DFT results

[r2SCAN + SOC] Sr2OsN4 (P21/m): spin-splitting energy ΔE (VB) = 0.00 meV, spin-splitting coefficient α_VB = 0.00 eV Å, spin-orbit-induced spin splitting in the conduction band = 0.00 meV, SOC-induced spin-splitting parameter α (conduction band) = 0.00 eV Å